Computed values

Q: What does r²SCAN give for FePd2 (I4/mmm)?
A: The unit cell volume is 86.10 Å³, the number of formula units Z is 2 and the volume per atom is 14.35 Å³.

Task: estimate the MACE-MPA-0 (machine-learned potential) result for TiFe2BaO6 (R3, No. 146).
Answer: unit cell volume (hexagonal axes) 370.6 Å³ and number of atoms in the cell 30

Q: What does r2SCAN+rVV10 give for AgCuGaAlS4 (P2221)?
A: The unit cell volume is 314.7 Å³ and the number of atoms in the cell is 16.

Q: What does r²SCAN give for scheelite-type samarium vanadate?
A: The unit cell volume is 298.1 Å³ and the number of formula units Z is 4.